In3Au4Sb [Pmm2]
functional: r2SCAN
Au 5d partial density of states at the Fermi level per eV per Au atom: 0.080
In 5s partial density of states at the Fermi level per eV per In atom: 0.12
In 5p partial density of states at the Fermi level per eV per In atom: 0.30
Sb 5s partial density of states at the Fermi level per eV per Sb atom: 0.055
Sb 5p partial density of states at the Fermi level per eV per Sb atom: 0.56

La6Ge2BiSe3 [C2/m]
functional: r²SCAN+rVV10
La 5d partial density of states at the Fermi level per eV per La atom: 0.34
La 4f partial density of states at the Fermi level per eV per La atom: 0.045
Ge 4s partial density of states at the Fermi level per eV per Ge atom: 0.001
Ge 4p partial density of states at the Fermi level per eV per Ge atom: 0.10
Bi 6s partial density of states at the Fermi level per eV per Bi atom: 0.001
Bi 6p partial density of states at the Fermi level per eV per Bi atom: 0.075

Au4TiSc5 [P4/mmm]
functional: r2SCAN
Sc 3d partial density of states at the Fermi level per eV per Sc atom: 0.75
Ti 3d partial density of states at the Fermi level per eV per Ti atom: 0.71
Au 5d partial density of states at the Fermi level per eV per Au atom: 0.10

GaCu3Zr [P2_1/m]
functional: r2SCAN
Zr 4d partial density of states at the Fermi level per eV per Zr atom: 1.25
Cu 3d partial density of states at the Fermi level per eV per Cu atom: 0.12
Ga 4s partial density of states at the Fermi level per eV per Ga atom: 0.049
Ga 4p partial density of states at the Fermi level per eV per Ga atom: 0.34

Ga2Cu2PtPdTi2 [P-4m2]
functional: r2SCAN
Ti 3d partial density of states at the Fermi level per eV per Ti atom: 0.94
Pd 4d partial density of states at the Fermi level per eV per Pd atom: 0.14
Pt 5d partial density of states at the Fermi level per eV per Pt atom: 0.22
Cu 3d partial density of states at the Fermi level per eV per Cu atom: 0.15
Ga 4s partial density of states at the Fermi level per eV per Ga atom: 0.012
Ga 4p partial density of states at the Fermi level per eV per Ga atom: 0.21

HfMg2Sc5 [I4/mmm]
functional: r2SCAN
Sc 3d partial density of states at the Fermi level per eV per Sc atom: 0.83
Hf 5d partial density of states at the Fermi level per eV per Hf atom: 1.19

Sr2Au2In [C2/c]
functional: r2SCAN
Sr 4d partial density of states at the Fermi level per eV per Sr atom: 0.57
Au 5d partial density of states at the Fermi level per eV per Au atom: 0.094
In 5s partial density of states at the Fermi level per eV per In atom: 0.033
In 5p partial density of states at the Fermi level per eV per In atom: 1.18

Au6Cu5Pt [Immm]
functional: r2SCAN
Pt 5d partial density of states at the Fermi level per eV per Pt atom: 0.31
Cu 3d partial density of states at the Fermi level per eV per Cu atom: 0.10
Au 5d partial density of states at the Fermi level per eV per Au atom: 0.095

Cr4Ti2Si3C3 [C2/c]
functional: r2SCAN
Ti 3d partial density of states at the Fermi level per eV per Ti atom: 0.64
Cr 3d partial density of states at the Fermi level per eV per Cr atom: 0.86
Si 3p partial density of states at the Fermi level per eV per Si atom: 0.14
C 2p partial density of states at the Fermi level per eV per C atom: 0.059

Pd14TaSc [P4/mmm]
functional: r2SCAN
Sc 3d partial density of states at the Fermi level per eV per Sc atom: 0.35
Ta 5d partial density of states at the Fermi level per eV per Ta atom: 0.66
Pd 4d partial density of states at the Fermi level per eV per Pd atom: 0.78

Pt4Ho3 [R-3]
functional: r2SCAN
Ho 5d partial density of states at the Fermi level per eV per Ho atom: 0.37
Pt 5d partial density of states at the Fermi level per eV per Pt atom: 0.11

PdNi4Nb [F-43m]
functional: r2SCAN
Nb 4d partial density of states at the Fermi level per eV per Nb atom: 0.40
Ni 3d partial density of states at the Fermi level per eV per Ni atom: 0.57
Pd 4d partial density of states at the Fermi level per eV per Pd atom: 0.13

Zn16AuHf2 [R3m]
functional: r2SCAN
Hf 5d partial density of states at the Fermi level per eV per Hf atom: 0.83
Au 5d partial density of states at the Fermi level per eV per Au atom: 0.039
Zn 3d partial density of states at the Fermi level per eV per Zn atom: 0.006

MnCuTlTe2Se [P2_1/m]
functional: r²SCAN+rVV10
Tl 6s partial density of states at the Fermi level per eV per Tl atom: 0.077
Tl 6p partial density of states at the Fermi level per eV per Tl atom: 0.12
Cu 3d partial density of states at the Fermi level per eV per Cu atom: 0.21
Mn 3d partial density of states at the Fermi level per eV per Mn atom: 0.26
Te 5s partial density of states at the Fermi level per eV per Te atom: 0.011
Te 5p partial density of states at the Fermi level per eV per Te atom: 0.51

Zr3ScC4 [P2/c]
functional: r2SCAN
Sc 3d partial density of states at the Fermi level per eV per Sc atom: 0.21
Zr 4d partial density of states at the Fermi level per eV per Zr atom: 0.16
C 2p partial density of states at the Fermi level per eV per C atom: 0.39

MoMnIrSi [F-43m]
functional: r2SCAN
Mo 4d partial density of states at the Fermi level per eV per Mo atom: 0.54
Mn 3d partial density of states at the Fermi level per eV per Mn atom: 0.13
Ir 5d partial density of states at the Fermi level per eV per Ir atom: 0.26
Si 3p partial density of states at the Fermi level per eV per Si atom: 0.079

CaIrIn6 [P4/mmm]
functional: r2SCAN
Ca 3d partial density of states at the Fermi level per eV per Ca atom: 0.24
Ir 5d partial density of states at the Fermi level per eV per Ir atom: 0.37
In 5s partial density of states at the Fermi level per eV per In atom: 0.047
In 5p partial density of states at the Fermi level per eV per In atom: 0.31

CuY3S2 [Immm]
functional: r2SCAN
Y 4d partial density of states at the Fermi level per eV per Y atom: 1.03
Cu 3d partial density of states at the Fermi level per eV per Cu atom: 0.11
S 3p partial density of states at the Fermi level per eV per S atom: 0.087

Ir4La2Ge3As [P-4m2]
functional: r2SCAN
As 4p partial density of states at the Fermi level per eV per As atom: 0.13

Ag13Al5 [Pm]
functional: r2SCAN
Ag 4d partial density of states at the Fermi level per eV per Ag atom: 0.042
Al 3p partial density of states at the Fermi level per eV per Al atom: 0.35

Ru2Sr2GeN [Immm]
functional: r2SCAN
Sr 4d partial density of states at the Fermi level per eV per Sr atom: 0.22
Ru 4d partial density of states at the Fermi level per eV per Ru atom: 0.74
Ge 4s partial density of states at the Fermi level per eV per Ge atom: 0.025
Ge 4p partial density of states at the Fermi level per eV per Ge atom: 0.25
N 2p partial density of states at the Fermi level per eV per N atom: 0.26

Ti3Ru4In [R-3m]
functional: r2SCAN
Ti 3d partial density of states at the Fermi level per eV per Ti atom: 0.55
Ru 4d partial density of states at the Fermi level per eV per Ru atom: 0.47
In 5s partial density of states at the Fermi level per eV per In atom: 0.088
In 5p partial density of states at the Fermi level per eV per In atom: 0.41

YZn9In2 [R-3m]
functional: r2SCAN
Y 4d partial density of states at the Fermi level per eV per Y atom: 0.82
Zn 3d partial density of states at the Fermi level per eV per Zn atom: 0.008
In 5s partial density of states at the Fermi level per eV per In atom: 0.14
In 5p partial density of states at the Fermi level per eV per In atom: 0.23

Ga7Ni3 [Im-3m]
functional: r2SCAN
Ni 3d partial density of states at the Fermi level per eV per Ni atom: 0.20
Ga 4s partial density of states at the Fermi level per eV per Ga atom: 0.046
Ga 4p partial density of states at the Fermi level per eV per Ga atom: 0.15

PtMnCoO6 [P-31c]
functional: r²SCAN+U
Co 3d partial density of states at the Fermi level per eV per Co atom: 0.36
Mn 3d partial density of states at the Fermi level per eV per Mn atom: 0.11
Pt 5d partial density of states at the Fermi level per eV per Pt atom: 0.55
O 2p partial density of states at the Fermi level per eV per O atom: 0.36

ScNi4Sn [F-43m]
functional: r2SCAN
Sc 3d partial density of states at the Fermi level per eV per Sc atom: 0.33
Ni 3d partial density of states at the Fermi level per eV per Ni atom: 0.66
Sn 5s partial density of states at the Fermi level per eV per Sn atom: 0.041
Sn 5p partial density of states at the Fermi level per eV per Sn atom: 0.54

ReSr3O6 [P2_1/c]
functional: r2SCAN
Sr 4d partial density of states at the Fermi level per eV per Sr atom: 0.020
Re 5d partial density of states at the Fermi level per eV per Re atom: 0.49
O 2p partial density of states at the Fermi level per eV per O atom: 0.053

Pt2MgYGe2 [P-3m1]
functional: r2SCAN
Y 4d partial density of states at the Fermi level per eV per Y atom: 0.61
Pt 5d partial density of states at the Fermi level per eV per Pt atom: 0.25
Ge 4s partial density of states at the Fermi level per eV per Ge atom: 0.025
Ge 4p partial density of states at the Fermi level per eV per Ge atom: 0.44

ZrTaAs [I4/mmm]
functional: r2SCAN
Zr 4d partial density of states at the Fermi level per eV per Zr atom: 0.68
Ta 5d partial density of states at the Fermi level per eV per Ta atom: 0.48
As 4s partial density of states at the Fermi level per eV per As atom: 0.012
As 4p partial density of states at the Fermi level per eV per As atom: 0.078

SnPdLa2 [Amm2]
functional: r2SCAN
La 5d partial density of states at the Fermi level per eV per La atom: 0.34
La 4f partial density of states at the Fermi level per eV per La atom: 0.059
Pd 4d partial density of states at the Fermi level per eV per Pd atom: 0.087
Sn 5s partial density of states at the Fermi level per eV per Sn atom: 0.016
Sn 5p partial density of states at the Fermi level per eV per Sn atom: 0.39

Pu3YO8 [R-3m]
functional: r²SCAN+U
Y 4d partial density of states at the Fermi level per eV per Y atom: 0.024
Pu 6d partial density of states at the Fermi level per eV per Pu atom: 0.017
Pu 5f partial density of states at the Fermi level per eV per Pu atom: 0.65
O 2p partial density of states at the Fermi level per eV per O atom: 0.16

Ga2Ir3La3 [Cmcm]
functional: r2SCAN
La 5d partial density of states at the Fermi level per eV per La atom: 0.50
La 4f partial density of states at the Fermi level per eV per La atom: 0.071
Ir 5d partial density of states at the Fermi level per eV per Ir atom: 0.34
Ga 4s partial density of states at the Fermi level per eV per Ga atom: 0.046
Ga 4p partial density of states at the Fermi level per eV per Ga atom: 0.28